First-principles data

Within a learned potential, in random cells that it relaxed and DFT didn't, trigonal Sr3Ca2Pt4Zn2P6 (P-3m1) (pair: Ca Sr) is found to have a MLIP ordering energy (MLIP-relaxed cells, no DFT relaxation) of 2 meV/atom.

Within r2SCAN shifted to the HSE06 gap, orthorhombic Li6Sr3Nb2O11 (Pmma) is found to have a refractive index in the long-wavelength limit of 1.90, an optical permittivity ε_opt of 3.60, a n(589 nm) of 1.93, a Δn(λ → ∞) of 0.030, an optical birefringence at 589 nm of 0.033 and an Abbe number (νd) of 36.

the SnO2 (100)/LaTaO4 (100) heterointerface was studied in r2SCAN+rVV10 with HSE06 band edges, where its valence band offset ΔEv (positive if lower in LaTaO4) equals -0.227 eV and its conduction band offset ΔEc (positive if lower in LaTaO4) equals -2.37 eV.

A neutral Cd vacancy defect (site 1 of 3) in tetragonal Cd6SSe2Te3 (P-4m2) (24-atom simulation cell) was studied in DD-r2SCANH (remark: doubtful: the cell, or its vacuum, may be too small for this result), where its computed largest energy gap near the Fermi level equals 1.973 eV and its computed HOMO-LUMO gap equals 1.973 eV.